DFT results

Ba2TeSe2 in I4/mmm, self-trapped hole by r²SCAN+rVV10 (remark: no self-trapped carrier was found) → trapping energy 0.00 eV
AlPd6Mg3 in P21/m, no. 11 by r2SCAN meta-GGA → field gradient Vzz (Al) -0.89 ×10²¹ V/m², field gradient's asymmetry (Al) 0.56, quadrupole coupling size (Al) 3.17 MHz, highest NQR line (Al) 0.901 MHz